First-principles data

RuW2NbN4 (P3m1, trigonal) by PBEsol -> N(E) within ~0.2 eV of EF 0.483 states/eV per atom, polycrystalline shear modulus in the Voigt-Reuss-Hill approximation 132.4 GPa, modulus of elasticity (Hill average) 349.1 GPa, elastic constant C11 525.9 GPa, elastic constant C12 228.7 GPa, elastic constant C13 189.4 GPa
rubidium vanadium(III) pyrophosphate (RbVP2O7) (P21/c, monoclinic) by r2SCAN+U -> elastic tensor component C46 -0.3 GPa
YTaB4 (P6/mmm) by PBEsol+SOC -> ħω_p,a 4.7 eV, ħω_p,c 3.5 eV
CoMgLi2Cl6 (R3, rhombohedral) by r2SCAN+U -> formation energy per atom -1.76 eV per atom
CuAl2CrTi2S8 (Cm), at 600 K by r2SCAN -> cubic anharmonic force as a percentage of the harmonic force at classical thermal displacements 26, Γ_4ph as a percentage of Γ_total for heat-carrying phonons 9, percentage of lattice thermal conductivity from wave-like tunnelling 8
SrCa2P2O8 (R-3m, rhombohedral) by r2SCAN shifted to the HSE06 gap -> threshold energy for direct absorption of 1 per micrometer 7.78 eV, theoretical blueshift of the absorption onset from the bandgap 0.33 eV, threshold energy for direct absorption of 10 per micrometer 7.93 eV, α_direct at λ = 589 nm 0.00 per μm, theoretical maximum power conversion efficiency of a 0.5 μm thick solar cell from direct absorption 0.0 %
Ca2LaYS4 (P2/m) by r2SCAN -> volume-normalised absorption cross-section of a small spherical particle in water over 400–700 nm 14 μm²/μm³, volume-normalised absorption cross-section of a small spherical particle in water over 700–1350 nm 34 μm²/μm³
anatase titanium(IV) oxide (I41/amd, tetragonal) by r2SCAN -> vt (polycrystal) 4.043 km s⁻¹, elastic-constant Debye temperature TD 600.8 K; vs expt.: TiO2 (rutile, P42/mnm): transverse speed of sound = 5.137 km/s (single crystal, 298 K, Hill average from single-crystal constants, ultrasonic pulse), Debye temperature = 752 K (350 to 700 K, calorimetric, average from high-temperature heat capacity, heat capacity Debye fit)
PbTe2(001) slab (Pa-3, cubic), 7.6 Å film by HSEsol -> theoretical min. direct gap 1.352 eV
WO2(111)/Tl(0001) interface by r2SCAN+rVV10 (remark: this method failed its lab check) -> interfacial cleavage energy 0.75 J/m2, work of adhesion (lesser of the work of separation and twice the metal surface energy) 0.75 J/m2, wetting angle θ 53 degrees
Pt2VMoSe8 (P2, monoclinic), nanosheet, 1 layer by HSE06 (remark: doubtful) -> largest single-site spin moment (m_max) 1.755 μB
CrMnZnS4(011) slab (Imma, orthorhombic), top layer Cr, then Zn and, on the other side, top layer Zn, then 3 S by r2SCAN -> avg. surface energy γs 0.91 J/m2, average tensile surface stress (τ11 + τ22)/2 -0.3 N/m
GaSrBa2O (P4/mmm, tetragonal) by r2SCAN+rVV10 -> 2p orbital population per O atom (occupied states) 5.3, centre of gravity of the occupied O 2p states with respect to the Fermi energy -3.96 eV
YPd5P (P4/mmm) by r2SCAN -> mean atomic volume 16.2 Å^3/atom
α-gallium(III) phosphate (P3121, trigonal) by r2SCAN (remark: signs depend on the cell's orientation) -> lattice contribution to the linear electro-optic coefficient r11 -0.12 pm/V, lattice contribution to the linear electro-optic coefficient r41 -0.11 pm/V
Sn3CuAg4Se8 (C2/m, monoclinic) by HSE06 -> max abs(m) in Cu atomic spheres 0.33 μB
NpOCl (R-3m, rhombohedral) by r2SCAN+rVV10 -> separation of the two highest valence bands in the VBM spin channel 0.00 eV
BaGeSiS4 (P21/m, monoclinic), P-for-Si substitution by r2SCAN+rVV10 with HSE06 band edges -> charge-state transition level (-1/+1) referenced to the VBM 1.82 eV, charge-state transition level (-1/+1) under the CBM 1.58 eV
Hg2Cd2ZnTe5 (I-4m2) by r2SCAN and r2SCAN+rVV10 -> static k value 14.7
MoZnSr2O6 (I4/m, tetragonal), Zn antisite on the Mo site, in the growth that favours it most by r2SCAN with HSE06 band edges -> E_form at the VBM (q = -4) 11.63 eV
VK2Br4Cl2 (C2/m, monoclinic) by r2SCAN+U+rVV10 -> Bader partial charge averaged over K sites 0.87 e, Bader partial charge averaged over V sites 1.83 e, Bader partial charge averaged over Br sites -0.60 e, Bader partial charge averaged over Cl sites -0.58 e
RhIr5 (Cmmm) by r2SCAN -> theoretical band-gap energy 0.00 eV
Au4Pd4Mn (I4/mmm, tetragonal) by r2SCAN -> energy width ΔE of the hyperbolic window 0.00 eV, absorptive part ε2 of the interband dielectric function averaged from 800 to 2500 nm 24
V3Te4 (C2/m) by r2SCAN (remark: the magnetic order is undecided) -> maximum local magnetic moment 2.31 μB, saturation magnetic polarisation Js 0.48 T, magnitude of the spin polarisation of the Fermi-level density of states 98 %, energy gain of the FM state over the most stable alternative spin configuration 1 meV per magnetic atom